DFT results

VMo2CrN4 (P-6m2, No. 187); PET-OMAD-S (machine-learned potential); unit cell volume 71.62 Å³; number of atoms in the cell 8
MoWO5 (Amm2, No. 38); CHGNet 0.3.0 (machine-learned potential); volume of the unit cell 199.1 Å³; number of formula units Z 2